{"compound": "Fe2OCl2", "space_group": "Fddd", "method": "r2SCAN+U shifted to the HSE06 gap", "refractive index at long wavelengths": 1.99, "electronic permittivity": 3.96, "refractive index at 589 nm": 2.04, "birefringence at long wavelengths": 0.035, "birefringence at 589 nm": 0.036, "Abbe number": 25}